First-principles data

half-Heusler DyNiBi by r2SCAN (remark: 4f levels left out) => ΔE_hull 0.0 meV/atom, density ρ 10.76 g/cm3, heat of formation with spin-orbit effects included -0.743 eV per atom
Ca2PdF6 (Cmce), hole transport by HSE06+SOC (remark: The holes are so heavy that they may hop rather than move in bands, which the calculation assumes) => peak τ-scaled power factor σS²/τ at 600 K 0.90 ×10¹⁰ W/(m K² s), peak τ-scaled power factor σS²/τ at 900 K 0.61 ×10¹⁰ W/(m K² s)
Hf2RuPdSb2 (I-42d) by r2SCAN => one-dimensional rms displacement of Hf atoms at 0 K 0.029 Å, one-dimensional rms displacement of Ru atoms at 0 K 0.032 Å, one-dimensional rms displacement of Pd atoms at 0 K 0.034 Å, one-dimensional rms displacement of Sb atoms at 0 K 0.032 Å
BaZnGa (C2/m) by r2SCAN => absorptive part ε2 of the interband dielectric function averaged from 800 to 2500 nm 25
MgHg2ZnTe4 (R3m) by WC => conduction-band effective mass 0.04 m0
ThFe4P12 (Im-3) by r2SCAN (remark: without LO-TO splitting) => highest-frequency Γ mode without LO–TO splitting 430 cm⁻¹
BaFeCr2O8 (C2/m) by r²SCAN+U => mean Fe spin magnetic moment including the spin polarization it induces 4 Bohr magnetons
Ba2MnTe3 (Pnma) by r²SCAN+rVV10 => rate of change of the band gap with pressure -72.5 meV/GPa, theoretical V(dE_g/dV) 2.42 eV, theoretical direct band gap deformation potential ∂Eg,dir/∂ln V 2.42 eV, d ln M/d ln V 0.09, bulk modulus B 33.4 GPa
AgAl(SeO4)2 (P-3) by r2SCAN => Bader volume averaged over Ag sites 19.6 Å^3, Bader volume averaged over Al sites 3.2 Å^3, Bader volume averaged over Se sites 7.9 Å^3, Bader volume averaged over O sites 14.0 Å^3
LaBS3 (Pna21) by r2SCAN => B NQCC (absolute value) 2.44 MHz, highest nuclear quadrupole resonance frequency of boron 1.22 MHz
Ca5Si2N6 (C2/c) by r2SCAN => modulus of rigidity 52 GPa, elastic modulus (E) 135 GPa
TlVO2(SO4)·3H2O (P21) by r2SCAN => principal EFG component Vzz at the S site -3.07 ×10²¹ V/m², EFG asymmetry parameter η at the S site 0.27, S NQCC (absolute value) 5.14 MHz, highest nuclear quadrupole resonance frequency of sulfur 2.60 MHz
InGa2AlS6 (C2/c) by r²SCAN+SOC => intrinsic electrical conductivity divided by the relaxation time at 900 K 0.00024 ×10¹⁸ per Ω m s
CuPtS2 (I41/amd) by r²SCAN+rVV10 => formation energy per atom -0.20 eV per atom
KYSSe (R3m) by PBEsol => lowest ω_opt(Γ) (< 0 if imaginary) 104.3 cm⁻¹
HfZrNi4B4 (Cmmm), +3.6% shear strain between [001] and [010] by PET-MAD-S 1.6 (machine-learned potential) => lowest ω_opt(Γ) (< 0 if imaginary) 134.5 cm⁻¹